{"formula": "praseodymium yttrium copper phosphide PrY3Cu8P8", "sg": "I4mm, no. 107", "xc": "PET-OMat-S (machine-learned potential)", "cell volume V (Z = 2) [Å³]": 638.1}
{"formula": "barium digermanide", "sg": "P6/mmm, no. 191", "xc": "r²SCAN", "volume of the conventional unit cell [Å³]": 85.02, "number of formula units Z": 1}
{"formula": "intermetallic Ti2GaSn", "sg": "I-4m2, no. 119", "xc": "DFT-LDA", "volume of the unit cell [Å³]": 132.9, "number of atoms in the cell": 8}
{"formula": "In2ClBr", "sg": "R-3m", "xc": "GGA-PBEsol", "volume of the unit cell (hexagonal axes) [Å³]": 389.2, "number of atoms in the cell": 12, "volume per atom [Å³]": 32.43}
{"formula": "ordered In0.25Al0.75P", "sg": "Amm2, no. 38", "xc": "GFN1-xTB (tight binding)", "conventional cell volume (16 atoms) [Å³]": 363.5}
{"formula": "yttrium nickel germanide YNiGe3", "sg": "Cmmm, no. 65", "xc": "r2SCANh", "volume of the unit cell [Å³]": 354.4, "number of formula units Z": 4}
{"formula": "Be2SiS2Br4", "sg": "Ibam", "xc": "r²SCAN", "conventional cell volume [Å³]": 1008, "number of atoms in the cell": 36}
{"formula": "Zr4Si3Ge", "sg": "Pm", "xc": "PET-MAD-S 1.6 (machine-learned potential)", "unit cell volume (8 atoms) [Å³]": 143.8}
{"formula": "cubic cobalt diselenide", "sg": "Pa-3, no. 205", "xc": "PET-MAD-S 1.6 (machine-learned potential)", "conventional cell volume (Z = 4) [Å³]": 196.5}
{"formula": "cadmium zinc telluride Cd2ZnTe3", "sg": "Imm2, no. 44", "xc": "PET-OMAD-S (machine-learned potential)", "conventional cell volume [Å³]": 384.4, "number of atoms in the cell": 12, "volume per atom [Å³]": 32.03}
{"formula": "sodium rhodium oxide NaRhO2", "sg": "R3m, no. 160", "xc": "r²SCAN", "cell volume (hexagonal axes) [Å³]": 132.4, "number of atoms in the cell": 12}
{"formula": "UCr2Al20", "sg": "Fd-3m", "xc": "r²SCAN", "unit-cell volume (184 atoms) [Å³]": 2937}
{"formula": "intermetallic Ti2Nb2CoAl7", "sg": "Imm2, no. 44", "xc": "SevenNet-l3i5 (machine-learned potential)", "conventional cell volume (24 atoms) [Å³]": 370.1, "volume per atom [Å³]": 15.42}
{"formula": "cesium silver fluoride CsAg2F7", "sg": "Pmc21, no. 26", "xc": "r²SCAN", "unit cell volume [Å³]": 359.6, "number of atoms in the cell": 20, "volume per atom [Å³]": 17.98}
{"formula": "sodium cadmium arsenide Na4CdAs2", "sg": "R-3m, no. 166", "xc": "HSE", "conventional cell volume (hexagonal axes) [Å³]": 602.4, "number of formula units Z": 3, "volume per atom [Å³]": 28.69}
{"formula": "fcc calcium metal", "xc": "GGA-PBE", "volume of the unit cell [Å³]": 160.3, "number of atoms in the cell": 4}
{"formula": "tantalum ruthenium arsenide TaRuAs", "sg": "F-43m, no. 216", "xc": "GGA-PBEsol", "unit-cell volume (12 atoms) [Å³]": 206.2}
{"formula": "intermetallic TaPt6Sn", "sg": "P4/mmm, no. 123", "xc": "vdW-DF", "conventional cell volume [Å³]": 138.0, "number of atoms in the cell": 8}
{"formula": "intermetallic ZrZnGa2", "sg": "P4/mmm, no. 123", "xc": "GGA-PBEsol", "cell volume [Å³]": 64.76, "number of atoms in the cell": 4, "volume per atom [Å³]": 16.19}
{"formula": "indium yttrium scandium nitride In2YScN4", "sg": "P3m1, no. 156", "xc": "PET-OMat-S (machine-learned potential)", "unit cell volume [Å³]": 129.9, "number of atoms in the cell": 8}
{"formula": "AlGaMgSe3Te", "sg": "P1, no. 1", "xc": "r²SCAN", "cell volume V [Å³]": 191.1, "number of formula units Z": 1, "volume per atom [Å³]": 27.30}
{"formula": "strontium platinum gold oxide SrPt2AuO6", "sg": "Cmmm, no. 65", "xc": "r²SCAN", "unit cell volume (20 atoms) [Å³]": 256.0, "volume per atom [Å³]": 12.80}
{"formula": "Fe2IrRh3Pt3", "sg": "Cm", "xc": "HSE", "remark": "not the ground state; doubtful", "unit cell volume [Å³]": 254.7, "number of formula units Z": 2}
{"formula": "ordered In0.5Al0.5MoO4", "sg": "P-3m1, no. 164", "xc": "vdW-DF2", "unit cell volume (12 atoms) [Å³]": 208.0}
{"formula": "Eu2MgSi2O7", "sg": "P-421m", "xc": "r²SCAN", "unit-cell volume (24 atoms) [Å³]": 329.5}
{"formula": "ordered Zr0.5Ti0.5O2", "sg": "C2/m, no. 12", "xc": "PET-OMat-S (machine-learned potential)", "unit-cell volume [Å³]": 327.9, "number of atoms in the cell": 24}
{"formula": "iron scandium vanadium oxide FeSc8V7O32", "sg": "P1, no. 1", "xc": "r²SCAN", "unit cell volume (Z = 1) [Å³]": 496.8}
{"formula": "beryllium zinc phosphide BeZn2P2", "sg": "P42/nmc, no. 137", "xc": "r²SCAN", "unit cell volume (40 atoms) [Å³]": 660.0}
{"formula": "ordered Rb0.5K0.5PbP", "sg": "P3m1, no. 156", "xc": "PET-MAD-S 1.6 (machine-learned potential)", "unit-cell volume (6 atoms) [Å³]": 192.9}
{"formula": "rubidium copper cadmium fluoride Rb2CuCdF6", "sg": "Cmmm, no. 65", "xc": "r2SCAN+U", "cell volume (Z = 2) [Å³]": 307.8}
{"formula": "intermetallic Sr2Rh2Cu", "sg": "Immm, no. 71", "xc": "r²SCAN", "cell volume V (10 atoms) [Å³]": 221.6, "volume per atom [Å³]": 22.16}
{"formula": "titanium chromium sulfide TiCrS2", "sg": "P-3m1, no. 164", "xc": "BLYP", "conventional cell volume [Å³]": 66.34, "number of atoms in the cell": 4}